DFT results

| Crystal | Space group | System | Method | Result |
|---|---|---|---|---|
| Nb3Mo2Fe | Cmmm, #65 | - | r2SCAN meta-GGA | Nb 4d PDOS per atom integrated over occupied states 4.2; mean energy of the filled niobium 4d states measured from the Fermi level -2.27 eV; Mo 4d PDOS per atom integrated over occupied states 5.3; mean energy of the filled molybdenum 4d states measured from the Fermi level -2.15 eV; Fe 3d PDOS per atom integrated over occupied states 6.7; mean energy of the filled iron 3d states measured from the Fermi level -2.28 eV |
| triclinic HZO(110) [baddeleyite (110)]/orthorhombic platinum tetrafluoride (010) junction | - | - | r²SCAN+rVV10 | work of separation (WoS) 1.12 J m-2; shortest interfacial contact distance 1.96 Å; interface dipole Δ -3.91 eV |
| Ca3Pd4Sn2 | C2/m | - | r2SCAN meta-GGA | interband contribution to ε2 at 0.5 eV 62; interband contribution to ε2 at 0.75 eV 31; interband contribution to ε2 at 1 eV 20; interband contribution to ε2 at 1.25 eV 27; interband contribution to ε2 at 1.5 eV 16; interband contribution to ε2 at 2 eV 8.5 |
| cinnabar mercury telluride | - | - | r²SCAN+rVV10 | rms vibrational amplitude of mercury along a single axis at T = 0 K 0.048 Å; rms vibrational amplitude of tellurium along a single axis at T = 0 K 0.041 Å |
| CrGe2F6 | C2/c, #15 | - | r²SCAN+U+rVV10 shifted to the HSE06 gap | n∞ 1.59; optical permittivity ε_opt 2.53; real refractive index (589 nm) 1.61; long-wavelength refractive-index anisotropy 0.021; Δn at 589 nm 0.022; Abbe's number 37 |
| K3Ac2PuSe6 | C2/m | - | r²SCAN+rVV10 | conduction-band effective mass along b 12 mₑ; electron effective mass at 4° from the a axis 41 mₑ |
| Y3MgAlS7 | P63 | at 300 K | r2SCAN meta-GGA | cubic-to-harmonic force ratio in percent at classical thermal displacements 17; percent 4-phonon contribution to τ⁻¹ of heat-carrying phonons 4; coherence contribution to lattice thermal conductivity in percent 14 |
| Ti2TaN3 | I4/mmm, #139 | - | r2SCAN meta-GGA | E_form -1.67 eV atom⁻¹ |
| Cs4AuI2Cl | P2/m | - | HSE06 hybrid DFT | theoretical band gap 4.04 eV |
| HgGeSe | Pmn21, #31 | - | r²SCAN + spin-orbit coupling | magnitude of the valence-band spin splitting 16 meV; conduction-band spin splitting 7 meV |
| layered perovskite lanthanum dititanate | P21, #4 | temperature: 300 | Boltzmann equation in r²SCAN+U | isotropically averaged lattice contribution to the thermal conductivity at 300 K (DFT+U, r2SCAN functional) 1.95 W/mK; r2SCAN+U BTE phonon thermal conductivity κph in the direction of poorest heat conduction at 300 K 1.21 W/mK; lattice thermal conductivity anisotropy κ_max/κ_min at 300 K (r2SCAN+U, BTE) 1.99; r2SCAN+U average phonon linewidth-to-frequency ratio at 300 K 3.4 %; coherence fraction κC/κL at 300 K (r2SCAN+U, BTE) 43.24 % |
| SrAu2GeS4 | I222, #23 | - | r²SCAN+rVV10 shifted to the HSE06 gap | refractive index n along [100] at λ = 589 nm 2.82; index of refraction along b at a wavelength of 589 nm 2.64; refractive index along the c axis at 589 nm 2.77 |
| YMgRhSi2 | C2/m, #12 | - | r2SCAN meta-GGA | ρλ figure of merit along the worst transport axis 49.2 ×10⁻¹⁶ Ω m² |
| Co2NiGa | P4/mmm | spins up-up-down-down | TM | density of states within about 0.4 eV of the Fermi energy 1.081 states/eV per atom; largest on-site spin moment 1.434 Bohr magnetons; E − E(parallel-spin start) 58.68 meV per Co atom |
| ZnPt2Ga | I4/mmm, #139 | - | r2SCAN meta-GGA | ρ 15.14 g/cm3; mean distance to the closest neighbouring atom 2.691 Å; unit-cell edge length a 4.000 Å; c-axis lattice parameter 7.200 Å; average distance from the Zn site to its 12 nearest neighbors 2.737 Å |
| Zr2ON2 | P1, #1 | - | r2SCAN meta-GGA | stiffness coefficient c24 -0.5 GPa; stiffness coefficient c25 -0.5 GPa; stiffness coefficient c26 -6.6 GPa; stiffness coefficient c34 -0.3 GPa; stiffness coefficient c35 -1.3 GPa; stiffness coefficient c36 7.9 GPa |